Computed values

- SrGa4Se7 (space group Pmn21): r2SCAN+rVV10 volume of the conventional unit cell (24 atoms) 625.0 Å³, volume per atom 26.04 Å³
- Sr4Pt9Al24 (space group P-1): r²SCAN unit cell volume 656.8 Å³, number of formula units Z 1
- Ti3NbCN3 (space group No. 99): optB88-vdW unit cell volume 81.06 Å³, number of atoms in the cell 8
- CsTlHfO3 (space group No. 38): HSE cell volume V (Z = 4) 489.6 Å³